Calculated properties

monoclinic AgCoGaLa2 [P21/m, no. 11] / r²SCAN / 4d orbital population per Ag atom (occupied states): 9.7 / silver 4d band centre (filled states only, Fermi level at zero): -5.08 eV / 4s orbital population per Ga atom (occupied states): 1.3 / gallium 4s band centre (filled states only, Fermi level at zero): -6.24 eV / 4p orbital population per Ga atom (occupied states): 2.3 / gallium 4p band centre (filled states only, Fermi level at zero): -1.91 eV
orthorhombic CuGa2Sc [Pnma, no. 62] / r²SCAN / 3d orbital population per Sc atom (occupied states): 1.9 / scandium 3d band centre (filled states only, Fermi level at zero): -2.33 eV / 3d orbital population per Cu atom (occupied states): 9.7 / copper 3d band centre (filled states only, Fermi level at zero): -3.86 eV / 4s orbital population per Ga atom (occupied states): 1.1 / gallium 4s band centre (filled states only, Fermi level at zero): -7.26 eV
monoclinic Mn2O12RuSr6 [C2/m, no. 12] / r2SCAN+U / 3d orbital population per Mn atom (occupied states): 4.9 / manganese 3d band centre (filled states only, Fermi level at zero): -4.57 eV / 4d orbital population per Ru atom (occupied states): 5.6 / ruthenium 4d band centre (filled states only, Fermi level at zero): -5.27 eV / 2p orbital population per O atom (occupied states): 5.2 / oxygen 2p band centre (filled states only, Fermi level at zero): -3.35 eV
monoclinic O4TeZn [P2/c, no. 13] / r²SCAN / 3d orbital population per Zn atom (occupied states): 9.9 / zinc 3d band centre (filled states only, valence band top at zero): -3.97 eV / 5s orbital population per Te atom (occupied states): 0.7 / tellurium 5s band centre (filled states only, valence band top at zero): -10.12 eV / 5p orbital population per Te atom (occupied states): 1.3 / tellurium 5p band centre (filled states only, valence band top at zero): -5.83 eV
hexagonal AlMgS7Y3 [P63, no. 173] / r²SCAN / 4d orbital population per Y atom (occupied states): 1.7 / 3p orbital population per Al atom (occupied states): 1.6 / 3p orbital population per S atom (occupied states): 4.9 / sulfur 3p band centre (filled states only, valence band top at zero): -2.10 eV
C4H10CuN2O4 [C2/m] / r2SCAN+rVV10 / 2p orbital population per N atom (occupied states): 4.3 / nitrogen 2p band centre (filled states only, valence band top at zero): -6.08 eV / 1s orbital population per H atom (occupied states): 0.5 / hydrogen 1s band centre (filled states only, valence band top at zero): -6.47 eV / 3d orbital population per Cu atom (occupied states): 9.3 / copper 3d band centre (filled states only, valence band top at zero): -2.02 eV
orthorhombic Fe3Ni2Pd [Cmmm, no. 65] / r²SCAN / 3d orbital population per Fe atom (occupied states): 6.6 / iron 3d band centre (filled states only, Fermi level at zero): -3.01 eV / 3d orbital population per Ni atom (occupied states): 8.8 / nickel 3d band centre (filled states only, Fermi level at zero): -2.19 eV / 4d orbital population per Pd atom (occupied states): 9.3 / palladium 4d band centre (filled states only, Fermi level at zero): -3.89 eV
monoclinic Pd2Pt3Sc4 [C2/m, no. 12] / r²SCAN / 3d orbital population per Sc atom (occupied states): 1.8 / scandium 3d band centre (filled states only, Fermi level at zero): -2.74 eV / 4d orbital population per Pd atom (occupied states): 9.3 / palladium 4d band centre (filled states only, Fermi level at zero): -3.52 eV / 5d orbital population per Pt atom (occupied states): 9.0 / platinum 5d band centre (filled states only, Fermi level at zero): -3.56 eV
rhombohedral Au4CaMgSn2 [R-3m, no. 166] / r²SCAN / 5d orbital population per Au atom (occupied states): 9.7 / gold 5d band centre (filled states only, Fermi level at zero): -4.92 eV / 5s orbital population per Sn atom (occupied states): 1.7 / tin 5s band centre (filled states only, Fermi level at zero): -7.45 eV / 5p orbital population per Sn atom (occupied states): 3.2 / tin 5p band centre (filled states only, Fermi level at zero): -3.39 eV
tetragonal Ge2InYb2 [P4/mbm, no. 127] / r²SCAN / 5d orbital population per Yb atom (occupied states): 1.9 / ytterbium 5d band centre (filled states only, Fermi level at zero): -3.40 eV / 4f orbital population per Yb atom (occupied states): 13.7 / ytterbium 4f band centre (filled states only, Fermi level at zero): -0.31 eV / 5s orbital population per In atom (occupied states): 0.9 / indium 5s band centre (filled states only, Fermi level at zero): -5.78 eV
monoclinic CNa2O7SiV [P21/m, no. 11] / r2SCAN+U / 2p orbital population per O atom (occupied states): 5.0 / oxygen 2p band centre (filled states only, valence band top at zero): -4.02 eV
MgZrPd6 [P4/mmm] / r²SCAN / 4d orbital population per Zr atom (occupied states): 2.8 / zirconium 4d band centre (filled states only, Fermi level at zero): -2.97 eV / 4d orbital population per Pd atom (occupied states): 9.4 / palladium 4d band centre (filled states only, Fermi level at zero): -2.70 eV
orthorhombic Cl5Cs2GeNa [Cmc21, no. 36] / r2SCAN+rVV10 / 5p orbital population per Cs atom (occupied states): 6.0 / cesium 5p band centre (filled states only, valence band top at zero): -7.31 eV / 4s orbital population per Ge atom (occupied states): 1.9 / germanium 4s band centre (filled states only, valence band top at zero): -6.03 eV / 4p orbital population per Ge atom (occupied states): 1.6 / 3p orbital population per Cl atom (occupied states): 5.6
monoclinic Au5Sb [C2/m, no. 12] / r²SCAN / 5d orbital population per Au atom (occupied states): 9.7 / gold 5d band centre (filled states only, Fermi level at zero): -4.45 eV / 5s orbital population per Sb atom (occupied states): 1.9 / antimony 5s band centre (filled states only, Fermi level at zero): -9.40 eV / 5p orbital population per Sb atom (occupied states): 3.4 / antimony 5p band centre (filled states only, Fermi level at zero): -4.50 eV
tetragonal AuBr6CuRb2 [I4/mmm, no. 139] / r2SCAN+rVV10 / 4p orbital population per Rb atom (occupied states): 6.0 / rubidium 4p band centre (filled states only, valence band top at zero): -10.34 eV / 3d orbital population per Cu atom (occupied states): 9.6 / copper 3d band centre (filled states only, valence band top at zero): -1.86 eV / 5d orbital population per Au atom (occupied states): 9.3 / gold 5d band centre (filled states only, valence band top at zero): -4.14 eV
LaZn2Ga [P63/mmc] / r²SCAN / 5d orbital population per La atom (occupied states): 2.6 / lanthanum 5d band centre (filled states only, Fermi level at zero): -2.13 eV / 4f orbital population per La atom (occupied states): 0.2 / lanthanum 4f band centre (filled states only, Fermi level at zero): -1.59 eV / 3d orbital population per Zn atom (occupied states): 9.9 / zinc 3d band centre (filled states only, Fermi level at zero): -7.64 eV
tetragonal AgORb [I4/mmm, no. 139] / r²SCAN / 4p orbital population per Rb atom (occupied states): 6.0 / rubidium 4p band centre (filled states only, valence band top at zero): -10.42 eV / 4d orbital population per Ag atom (occupied states): 9.7 / silver 4d band centre (filled states only, valence band top at zero): -3.30 eV / 2p orbital population per O atom (occupied states): 5.2 / oxygen 2p band centre (filled states only, valence band top at zero): -2.02 eV
Y4Ga2N [I4/mmm] / r²SCAN / 2p orbital population per N atom (occupied states): 4.1 / nitrogen 2p band centre (filled states only, Fermi level at zero): -3.48 eV
C13H13NO2 [Cc] / r2SCAN+rVV10 / 2p orbital population per N atom (occupied states): 3.4 / nitrogen 2p band centre (filled states only, valence band top at zero): -4.55 eV
monoclinic Au2Cu2Mg [C2/m, no. 12] / r²SCAN / 3d orbital population per Cu atom (occupied states): 9.8 / copper 3d band centre (filled states only, Fermi level at zero): -2.68 eV / 5d orbital population per Au atom (occupied states): 9.8 / gold 5d band centre (filled states only, Fermi level at zero): -5.06 eV
ScRh2Ge [Cmcm] / r²SCAN / 3d orbital population per Sc atom (occupied states): 1.8 / scandium 3d band centre (filled states only, Fermi level at zero): -2.38 eV / 4d orbital population per Rh atom (occupied states): 8.4 / rhodium 4d band centre (filled states only, Fermi level at zero): -2.65 eV / 4s orbital population per Ge atom (occupied states): 1.4 / germanium 4s band centre (filled states only, Fermi level at zero): -9.45 eV
MnGaBrCl4 [C2/m] / r2SCAN+U+rVV10 / 3d orbital population per Mn atom (occupied states): 5.2 / manganese 3d band centre (filled states only, valence band top at zero): -2.98 eV / 4s orbital population per Ga atom (occupied states): 0.9 / gallium 4s band centre (filled states only, valence band top at zero): -8.69 eV / 4p orbital population per Ga atom (occupied states): 1.5 / 4p orbital population per Br atom (occupied states): 5.5
monoclinic AlPSiSr2 [P21/m, no. 11] / r2SCAN+rVV10 / 3p orbital population per Al atom (occupied states): 2.1 / 3p orbital population per Si atom (occupied states): 3.7 / silicon 3p band centre (filled states only, valence band top at zero): -1.46 eV / 3p orbital population per P atom (occupied states): 4.6 / phosphorus 3p band centre (filled states only, valence band top at zero): -1.98 eV
orthorhombic BaCuMgSe3 [Cmcm, no. 63] / r²SCAN / 5p orbital population per Ba atom (occupied states): 6.0 / barium 5p band centre (filled states only, Fermi level at zero): -12.62 eV / 3d orbital population per Cu atom (occupied states): 9.6 / copper 3d band centre (filled states only, Fermi level at zero): -2.25 eV / 4p orbital population per Se atom (occupied states): 5.2 / selenium 4p band centre (filled states only, Fermi level at zero): -2.17 eV
CrNiPdPt [I-4m2] / r²SCAN / 5d orbital population per Pt atom (occupied states): 9.0 / platinum 5d band centre (filled states only, Fermi level at zero): -3.72 eV
rhombohedral CeCl8Co2Rb [R-3, no. 148] / r2SCAN+U+rVV10 / 4p orbital population per Rb atom (occupied states): 6.0 / rubidium 4p band centre (filled states only, valence band top at zero): -10.51 eV / 5d orbital population per Ce atom (occupied states): 1.5 / 4f orbital population per Ce atom (occupied states): 1.2 / cerium 4f band centre (filled states only, valence band top at zero): -0.28 eV / 3d orbital population per Co atom (occupied states): 7.2
triclinic C4H4B2N20 [P-1, no. 2] / r2SCAN+rVV10 / 2p orbital population per C atom (occupied states): 2.5 / carbon 2p band centre (filled states only, valence band top at zero): -5.65 eV / 1s orbital population per H atom (occupied states): 0.6 / hydrogen 1s band centre (filled states only, valence band top at zero): -6.40 eV / 2p orbital population per B atom (occupied states): 1.6 / boron 2p band centre (filled states only, valence band top at zero): -7.59 eV
TlPbAlF6 [Imma] / r²SCAN / 6p orbital population per Pb atom (occupied states): 0.7 / lead 6p band centre (filled states only, valence band top at zero): -3.59 eV / 3p orbital population per Al atom (occupied states): 0.5 / aluminum 3p band centre (filled states only, valence band top at zero): -4.85 eV / 2p orbital population per F atom (occupied states): 5.7 / fluorine 2p band centre (filled states only, valence band top at zero): -3.17 eV
hexagonal ordered BaAuSb0.5As0.5 [P-6m2, no. 187] / r2SCAN+rVV10 / 5p orbital population per Ba atom (occupied states): 6.0 / barium 5p band centre (filled states only, Fermi level at zero): -14.06 eV / 5d orbital population per Au atom (occupied states): 9.7 / gold 5d band centre (filled states only, Fermi level at zero): -5.05 eV / 5s orbital population per Sb atom (occupied states): 1.7 / antimony 5s band centre (filled states only, Fermi level at zero): -9.70 eV
triclinic C24H30B2N2O2 [P-1, no. 2] / r2SCAN+rVV10 / 2p orbital population per C atom (occupied states): 2.8 / carbon 2p band centre (filled states only, valence band top at zero): -5.13 eV / 1s orbital population per H atom (occupied states): 0.7 / hydrogen 1s band centre (filled states only, valence band top at zero): -5.61 eV / 2p orbital population per B atom (occupied states): 1.6 / boron 2p band centre (filled states only, valence band top at zero): -4.80 eV
monoclinic Ga4Pd2Y3 [C2/m, no. 12] / r²SCAN / 4d orbital population per Y atom (occupied states): 2.0 / yttrium 4d band centre (filled states only, Fermi level at zero): -2.00 eV / 4d orbital population per Pd atom (occupied states): 9.2 / palladium 4d band centre (filled states only, Fermi level at zero): -3.54 eV / 4s orbital population per Ga atom (occupied states): 1.1 / gallium 4s band centre (filled states only, Fermi level at zero): -6.61 eV
Fe2Pd3Pt [Cmcm] / r²SCAN / 3d orbital population per Fe atom (occupied states): 6.4 / iron 3d band centre (filled states only, Fermi level at zero): -3.72 eV / 4d orbital population per Pd atom (occupied states): 9.3 / palladium 4d band centre (filled states only, Fermi level at zero): -3.01 eV / 5d orbital population per Pt atom (occupied states): 9.1 / platinum 5d band centre (filled states only, Fermi level at zero): -3.54 eV